Compound, Symmetry, Case, Method, Remark, Result, observed
monoclinic TeI3, Cm, -, rVV10, -, lowest Γ-point phonon frequency excluding acoustic modes (imaginary reported as negative) 21.71 cm⁻¹, -
Ac5Pd2O12, C2/m, -, DFT-r2SCAN, -, computed Eg^SOC 0.00 eV, -
monoclinic Sc-Pt-In-Ga compound Sc2Pt2In3Ga, Cm, -, DFT-r2SCAN, -, bulk modulus K 111 GPa, -
Cs4RbK3Cl8, R-3m, -, r2SCAN+rVV10, -, mean atomic volume 36.2 Å^3/atom, -
hexagonal vanadium gallium carbide (V4GaC3), P6_3/mmc, -, DFT-r2SCAN, -, perceptual lightness L* 79; CIELAB red-green coordinate a* 3; CIE b* 4; chroma in the CIE L*a*b* colour space 5, -
hexagonal gadolinium silver germanide (GdAgGe), P-62m, -, DFT-r2SCAN, -, computed E_gap 0.00 eV, -
Hf2ZrCo, Cmc21, -2.4% uniaxial strain along [100], r2SCAN-L, -, average DOS within approximately ±0.2 eV of the Fermi level 1.178 states/eV per atom, -
tetragonal La-Pd-Cu-Al compound La2PdCu3Al4, P-4m2, -, DFT-r2SCAN, -, perceptual lightness L* 77; CIELAB red-green coordinate a* 3; CIE b* 0.00; chroma in the CIE L*a*b* colour space 3, -
monoclinic sodium silver uranium selenide (Na3AgU2Se6), C2/m, -, r2SCAN+rVV10, -, modulus of the U atomic spin moment with SO coupling 1.89 Bohr magnetons; total spin moment M_spin with spin–orbit coupling (SOC) 3.78 μB per formula unit, -
tetragonal Zr-Mo-Ru compound Zr5MoRu4, P4/mmm, -, DFT-r2SCAN, "metallic, and in good metals electrons carry most of the heat", ratio of bulk modulus to shear modulus 2.30; longitudinal elastic wave velocity (vl) 5.67 km/s; sound velocity vT (shear mode) 2.97 km/s; average speed of sound 3.33 km/s; θ_Debye 381 K; lower limit of lattice thermal conductivity 0.96 W/mK, -
trigonal AgNbTeO6, P-31c, -, r2SCAN + SOC, "The undoped crystal's own electrons and holes change the coefficient by 10 μV/K or more up to 10¹⁸ per cm³ at 600 K and up to 10¹⁹ at 900 K, and the second set's often at heavier doping and lower temperature too. Those values, of which some even have their sign reversed, hang on the gap, and on giving electrons and holes the same relaxation time. r2SCAN usually makes a gap too narrow. HSE06 gives these bands a gap of 1.99 eV", "Seebeck coefficient S (undoped, DOS scattering, 600 K) -720 uV/K; Seebeck coefficient S (undoped, DOS scattering, 900 K) -503 uV/K", -
tetragonal Sr-Au-Zn compound SrAu4Zn2, I4/mmm, -, DFT-r2SCAN, -, perceptual lightness L* 87; CIELAB red-green coordinate a* -1; CIE b* 1; chroma in the CIE L*a*b* colour space 2, -
monoclinic bismuth molybdenum oxide (Bi10Mo3O24), C2, -, DFT-r2SCAN, signs depend on the cell's orientation, d23 (SHG) 1.93 pm/V; d14 (SHG) -0.47 pm/V; d16 (SHG) -0.05 pm/V; d22 (SHG) 0.01 pm/V, -
ferroelectric LiNbO3, R3c, temperature: 300, DFT-HSE06, -, "highest principal lattice thermal conductivity at 300 K from the Peierls–Boltzmann equation with the HSE06 hybrid functional 4.95 W/mK; mean lattice contribution to the thermal conductivity at 300 K with all elements monoisotopic (Boltzmann equation, HSE06) 4.04 W/mK; relative contribution of four-phonon processes to the scattering of heat-carrying modes at 300 K, from the Boltzmann transport equation with HSE06 8.0 %; MFP below which phonons contribute 50% of κ_lat at 300 K (HSE06, BTE) 10.6 nm; HSE06 lattice thermal conductivity in the a direction at 300 K from the phonon BTE 3.57 W/mK; lattice thermal conductivity along the b axis at 300 K from the Boltzmann transport equation with HSE06 3.57 W/mK", "thermal conductivity = 4.5 W/(m K) (single crystal, in the basal plane, 300 K)"
AuGaS2, P42/m, -, DFT-PBEsol, -, computed minimum direct energy gap 3.081 eV, -
ScAlGe, Cmcm, "(130) surface, ending in Ge over Sc", DFT-r2SCAN, -, surface formation energy 0.95 J m⁻², -